Computed values

We ran r2SCAN on CaRh$_2$GaGe (calcium rhodium gallium germanide) [I4mm, #107] and found that its volume-specific absorption cross-section σ$_{abs}$/V of a small sphere in H₂O (400–700 nm) is 18 μm²/μm³ and its volume-specific absorption cross-section σ$_{abs}$/V of a small sphere in H₂O (700–1350 nm) is 6.9 μm²/μm³.